formula	space group	method	cell volume V [Å³]	number of formula units Z
N₃Sc₂Y	Immm, No. 71	DFT (LDA)	143.2	2